| Formula | Symmetry | Case | Method | Remark | Result |
|---|---|---|---|---|---|
| Hf$_{2}$SrF$_{10}$ | C2/c, no. 15 | - | DFT-r2SCAN | - | elastic constant C$_{11}$ 74.0 GPa; elastic constant C$_{12}$ 24.3 GPa; elastic constant C$_{13}$ 47.7 GPa; elastic constant C$_{22}$ 63.5 GPa; elastic constant C$_{23}$ 25.9 GPa; elastic constant C$_{33}$ 66.5 GPa |
| Li2Cu5S5 | C2 | (221) surface | DFT-PBEsol | - | γ$_{surf}$ 0.49 J/m² |
| BiGa$_{2}$O$_{6}$As | C2/c, no. 15 | - | DFT-r2SCAN | has imaginary modes; without LO-TO splitting | ω$_{max}$(Γ) 828 1/cm |
| ZrSnO$_{3}$ | Amm2, no. 38 | - | PET-OMat-S (machine-learned potential) | - | volume per atom 14.9 Å³ per atom |
| Ag16CuZn7Sn8Te8S24 | Cm | - | r2SCAN+rVV10 | - | computed E$_{g}$ 0.00 eV |
| YGe$_{3}$ | I4/mmm, no. 139 | - | DFT-HSE06 | - | enthalpy of formation -0.38 eV per atom |
| TKP | Pnma, no. 62 | - | DFT-r2SCAN | - | average vibrational frequency of the potassium atoms 135 1/cm; average vibrational frequency of the phosphorus atoms 626 1/cm; average vibrational frequency of the oxygen atoms 450 1/cm |
| ZnMg$_{5}$Te$_{2}$SSe$_{3}$ | P1, no. 1 | - | DFT-PBEsol | - | polycrystalline longitudinal sound velocity 4.209 km/s; aggregate shear-wave velocity V$_{S}$ 2.010 km/s; elastic-constant Debye temperature T$_{D}$ 224.7 K |
| barium indium niobate | Fm$\bar{3}$m, no. 225 | at 300 K | DFT-r2SCAN | - | phononic part of the thermal conductivity 5.6 W/mK; monoisotopic lattice thermal conductivity 5.6 W/mK; lattice thermal conductivity including grain-boundary scattering (100 nm grains) 4.3 W/mK; lattice thermal diffusivity 2.3 mm²/s; constant-volume volumetric heat capacity ρc_v 2.39 MJ/(m³ K); anharmonic phonon linewidth as a percentage of phonon frequency (weighted by heat capacity) 2.5 |
| WV | - | (001)-oriented slab, about 9 Å thick ({110} on the underlying cubic axes), with Cr for the outermost V | DFT-r2SCAN | - | electronic DOS in a window of about ±0.2 eV centered on the Fermi energy 0.772 states/eV per atom |
| MgBaO$_{2}$ | P4/nmm, no. 129 | Al atom occupying a Mg lattice site, in the growth that favours it most | r2SCAN with HSE06 band edges | - | E$_{form}$ (E$_{F}$ at midgap) -1.17 eV |
| Ca2GaAlO5 | Cmc21 | - | DFT-r2SCAN | - | electric field gradient V$_{zz}$ at Ga 2.83 ×10²¹ V/m²; asymmetry parameter of the electric field gradient at Ga 0.52; size of the Ga NMR quadrupolar coupling C$_{Q}$ 11.7 MHz; highest Ga NQR frequency 6.10 MHz; electric field gradient V$_{zz}$ at Al 2.47 ×10²¹ V/m²; asymmetry parameter of the electric field gradient at Al 0.41 |
| SnRhY$_{2}$Si | C2/m, no. 12 | - | DFT-r2SCAN | - | rigidity modulus 56.0 GPa; E 140 GPa; Poisson's ratio (μ) 0.25; density ρ 6.52 g/cm³; modulus of hydrostatic compression 93.8 GPa; A^U 0.13 |
| glassy Y$_{2}$O$_{3}$ | - | Zn atom occupying an Y site, mean over sites | DFT-r2SCAN | the same calculation in HSE06 failed its lab check; a learned potential made the glass | ε(0/-) − E$_{v}$ 0.25 eV |
| LaFeSi | P4/nmm | - | DFT-PBEsol | - | rigidity modulus 39 GPa; E 98 GPa |
| Au$_{3}$Cs$_{3}$As$_{2}$ | R$\bar{3}$m, no. 166 | - | DFT-r2SCAN | - | volume per atom 33.8 Å³ per atom |
| Sr$_{3}$Tl$_{4}$O$_{5}$ | C2/m, no. 12 | - | DFT-r2SCAN | - | enthalpy of formation -1.82 eV per atom |
| Ga$_{2}$ZnIr$_{3}$ | P4/mmm, no. 123 | - | N12 | - | volume per atom 13.7 Å³ per atom |
| TlZnLa | P6$_{3}$/mmc, no. 194 | - | DFT-r2SCAN | - | electric field gradient V$_{zz}$ at La -0.12 ×10²¹ V/m²; asymmetry parameter of the electric field gradient at La 0.00; size of the La NMR quadrupolar coupling C$_{Q}$ 0.614 MHz; highest La NQR frequency 0.132 MHz; electric field gradient V$_{zz}$ at Zn 6.20 ×10²¹ V/m²; asymmetry parameter of the electric field gradient at Zn 0.00 |
| PtPdSrP | Imm2, no. 44 | - | DFT-r2SCAN | - | intraband plasma frequency 4.36 eV; √⟨v_F²⟩ 6.88 ×10⁵ m/s; ρλ 18.5 ×10⁻¹⁶ Ω m²; smallest intraband plasma frequency 2.40 eV; Drude plasma energy (maximum over directions) 5.64 eV; ρ × λ (best axis) 12.4 ×10⁻¹⁶ Ω m² |
| Rb$_{2}$SbB$_{3}$O$_{8}$ | P2$_{1}$/c, no. 14 | vacancy on the O sublattice, site 4e at 0.05 0.65 0.71, in the growth that favours it most | r2SCAN with HSE06 band edges | further charges may be stable | formation energy at the VBM for charge state +2 -3.49 eV; formation energy at the VBM for charge state +1 -1.30 eV; formation energy at the VBM for charge state 0 1.10 eV |
| α-zinc pyrovanadate (001) surface | C2/c, no. 15 | terminated by Zn over O, from the bulk band edges | DFT-r2SCAN | - | surface electron affinity χ 4.25 eV |
| Sc$_{4}$Ba$_{3}$O$_{9}$ | R$\bar{3}$, no. 148 | negative charge carriers (e⁻) | r2SCAN + SOC | - | Seebeck coefficient at 600 K and a carrier concentration of 1e+18 cm⁻³ -760 uV/K; Seebeck coefficient at 600 K and a carrier concentration of 1e+19 cm⁻³ -561 uV/K; Seebeck coefficient at 600 K and a carrier concentration of 1e+20 cm⁻³ -363 uV/K; Seebeck coefficient at 600 K and a carrier concentration of 1e+21 cm⁻³ -164 uV/K |
| ordered Sn$_{0.4}$Ge$_{0.6}$ | Imm2, no. 44 | - | DFT (LDA) | - | electronic DOS in a window of about ±0.4 eV centered on the Fermi energy 0.119 states/eV per atom |
| Sb$_{4}$O$_{5}$Cl$_{2}$ | P2$_{1}$/c, no. 14 | holes | r2SCAN + SOC | - | peak thermoelectric power factor per relaxation time at 300 K for a thermopower magnitude of 100 μV/K or more 3.2 ×10¹⁰ W/(m K² s) |
| Nb$_{3}$TiCN$_{3}$ | Pm$\bar{3}$m, no. 221 | P atom occupying a C lattice site, 1 in 4 | r2SCAN+SOC | - | electronic DOS in a window of about ±0.4 eV centered on the Fermi energy 0.405 states/eV per atom |
| Sb2Te3 | C2/m | - | HSE06 + SOC | - | Seebeck coefficient at zero doping and 300 K with 1/τ(E) ∝ DOS(E) -61 uV/K; Seebeck coefficient at zero doping and 600 K with 1/τ(E) ∝ DOS(E) -26 uV/K; Seebeck coefficient at zero doping and 900 K with 1/τ(E) ∝ DOS(E) -56 uV/K |
| Rh3F4 | P-1 | - | DFT-r2SCAN | the magnetic order is undecided | magnetic moment per atom 0.03 μB/atom |
| Mo$_{3}$B$_{4}$ | Immm, no. 71 | - | DFT-HSE06 | - | computed E$_{g}$ 0.00 eV |
| Zn$_{5}$CuNi$_{4}$ | P4/mmm, no. 123 | - | DFT-r2SCAN | - | bare Drude plasma energy 6.41 eV; minimum unscreened ħω_p over polarizations 5.70 eV; lowest-energy plasmon 12.81 eV; plasmonic quality factor −ε$_{1}$/ε$_{2}$ at 633 nm 0.74; fraction of incident sunlight absorbed by an opaque specimen 34 %; daylight transmittance of a 10 nm film 36 % |
| RbPtAg | Pc | - | DFT-r2SCAN | - | density ρ 8.28 g/cm³; cohesive energy (E$_{coh}$) 3.19 eV per atom; DOS(E$_{F}$) 0.17 per eV per atom |
| K$_{2}$SH$_{2}$Se (011) surface | Pm, no. 6 | - | r2SCAN+rVV10 | - | γ$_{surf}$ 0.19 J/m² |